First-principles data

Formula & Space group & Method & Constant-volume dP/dT at 300 K calculated with the r2SCAN functional [MPa/K] & Absolute value of the r²SCAN mean coefficient of linear thermal expansion (CLTE) at 300 K [×10⁻⁶ K⁻¹] \\
\hline
TcSb & P63/mmc & DFT-r2SCAN & 3.58 & 7.8 \\